Cu3 Ga4 P1 S6 (R3) by derived from HSE06, and from the study of doping limits (r2SCAN, against HSE06's band edges) => separation of the n-type and p-type Fermi-level pinning energies 1.40 eV
CuCd₂InS₄ (copper cadmium indium sulfide) (I4̄2m) by derived from HSE06, and from the study of doping limits (r2SCAN, against HSE06's band edges) => separation of the n-type and p-type Fermi-level pinning energies 0.99 eV